Calculated properties

crystal; space group; system; functional; Sommerfeld coefficient γ [mJ/(mol K²)]
TiTaCN; R3m; -; PBEsol+DMFT; 3.472
FeNi2Te4; C2/m; under biaxial strain of +2% in the (001) plane; PBEsol+DMFT; 23.121
Ru5NiSi6; C2/m; ε_[010] = +2%, uniaxial; PBEsol+DMFT; 16.88
CoGa2Al6(10-10) surface; P-62m; 5.9 Å thick film; PBEsol+DMFT; 12.456
PtCo3; Pm-3m; -; PBEsol+DMFT; 60.96
NbCoSe2; P-4m2; -; PBEsol+DMFT; 12.768
HfTi4S3Se7; P3m1; -; PBEsol+DMFT; 4.89
HfNb2WC3; R3m; -; PBEsol+DMFT; 8.169
Y2Mo2O7 pyrochlore; -; -; PBEsol+DMFT; 137.9
CoTe; P4/nmm; 2D sheet, 3-layer slab; PBEsol+DMFT; 7.326
Ta5Ru6Pt; Immm; (001) surface, 6.3 Å film; PBEsol+DMFT; 27.65
Sc5Co4Ga(101) surface; P4/mmm; 9.2 Å thick film; PBEsol+DMFT; 38.81
PtPdCo3; Imm2; -; PBEsol+DMFT; 98.85
RuPtAl2; P4/mmm; -; PBEsol+DMFT; 1.532
Mo2IrSi3; P4/mmm; -; PBEsol+DMFT; 10.092
Ni3Sb; I4/mmm; -; PBEsol+DMFT; 11.520